Computed values

formula & space group & theory & barrier height for layer gliding [meV Å⁻²] & interlayer sliding barrier (at the harder gap if there are two) [meV Å⁻²] \\
\hline
Hf$_3$Se$_2$ & I4/mmm & rev-vdW-DF2 & 10.82 & 10.82 \\
Cs$_2$Th$_2$As$_3$ & R$\bar{3}$m & rev-vdW-DF2 & 0.03 & 0.03 \\